dimorphite (As4S3) [Pnma]; revPBE (remark: it relaxed far from the starting structure; from a calculation that gave no moduli); second-order elastic constant C11: 0.2 GPa; second-order elastic constant C12: 0.0 GPa; second-order elastic constant C13: 0.0 GPa; second-order elastic constant C33: 0.1 GPa; second-order elastic constant C44: 0.1 GPa; second-order elastic constant C66: 0.0 GPa
tetragonal TaMn4Al3 [P4/mmm]; DFT-r2SCAN (remark: doubtful: the cell is unstable against strain in DFT); second-order elastic constant C11: -70.06 GPa; second-order elastic constant C12: -126.8 GPa; second-order elastic constant C13: 53.78 GPa; second-order elastic constant C33: 245.9 GPa; second-order elastic constant C44: 105.0 GPa
TaRh [Pm-3m]; DFT (LDA) (remark: doubtful: the cell is unstable against strain in DFT); second-order elastic constant C11: 137.8 GPa; second-order elastic constant C12: 329.5 GPa; second-order elastic constant C44: 51.03 GPa
cubic BaSrCdMoO6 [F-43m]; vdW-DF-C09; second-order elastic constant C11: 249.6 GPa; second-order elastic constant C12: 84.92 GPa; second-order elastic constant C44: -8.86 GPa